At the HSE06 level, Zn2TiTe4 [I-42m] shows a calculated energy band gap of 1.1 eV. According to r2SCAN+rVV10 with HSE06 band edges, As_{Se} in bismuth diselenide (BiSe2) [C2/m] (site 4i at 0.39 0 0.93, in the growth that favours it most) has an E_f(q = +3, E_F = E_VBM) of 0.10 eV, an E_f(q = +2, E_F = E_VBM) of 1.02 eV, an E_f(q = +1, E_F = E_VBM) of 1.20 eV and an E_f(q = -1, E_F = E_VBM) of 1.65 eV. According to Boltzmann equation in r2SCAN, Cu2GaAlS4 [I-4] has a Wigner coherence term as a fraction of the total lattice thermal conductivity at 300 K (r2SCAN, Boltzmann transport) of 1.00 %, a ratio of maximum to minimum directional lattice thermal conductivity at 300 K from the Boltzmann transport equation with the r2SCAN functional of 1.05, a 300 K lattice thermal conductivity (LTC) in the lowest-κ direction from r2SCAN Boltzmann transport calculations of 7.93 W/(m·K), a mean relative phonon linewidth at 300 K (BTE, r2SCAN) of 2.70 % and a κ_l,avg at T = 300 K (r²SCAN) of 8.2 W/(m·K). At the r2SCAN+rVV10 with HSE06 band edges level, As_{S} in zirconium trisulphide (ZrS3) [P2_1/m] (site 2e at 0.03 0.25 0.83, in the growth that favours it most) shows an E_f(q = +3, E_F = E_VBM) of -0.12 eV, an E_f(q = +2, E_F = E_VBM) of -0.08 eV, an E_f(q = +1, E_F = E_VBM) of 0.41 eV, an E_f(q = 0, E_F = E_VBM) of 1.43 eV and an E_f(q = -1, E_F = E_VBM) of 2.75 eV. At the r2SCAN+rVV10 level, TmBr2F [Immm] (remark: 4f levels left out) shows an energy above the hull (EAH) of 35 meV/atom and a density of 5.32 g/cm3. At the r2SCAN+rVV10 level, Gd4IrTe3 (211) [I-43m] shows a surface energy σ of 1.0 J/m2. At the r2SCAN+SOC level, Sn_{Si} in Ba2Pt5Si [I4mm] (1 in 4) shows a DOS within ~0.4 eV of E_F of 0.377 states/eV per atom. At the r2SCAN level, Lu2CrH6 [Fm-3m] shows a nearest-neighbour bond length d(Cr–H) of 1.70 Å and a nearest-neighbour bond length d(Lu–H) of 2.40 Å. At the r2SCAN level, Zr2FeRu5B2 [P4/mbm] shows a ΔE_f of -0.6 eV/atom. According to r2SCAN+U, HoCu3Mn4O12 [Im-3] has an EFG V_zz (Ho) of 0.00 ×10²¹ V/m², an EFG V_zz (Cu) of -9.15 ×10²¹ V/m², an electric field gradient asymmetry η at the copper nucleus of 0.30, a size of the Cu NMR quadrupolar coupling C_Q of 48.7 MHz, a max. NQR freq. (Cu) of 24.7 MHz and an EFG V_zz (Mn) of -1.34 ×10²¹ V/m². At the r2SCAN level, AgZn3Ga3 [P63/m] shows a colour parameter L* of 95, an a* coordinate in CIELAB color space of 0.00, a CIELAB b* of 0.00 and a metric chroma C*_ab of 0.00. According to PET-OMat-S (machine-learned potential), HfZrMoIr [F-43m] has a lowest optical phonon frequency at Γ (imaginary shown as negative) of 135.7 cm^-1.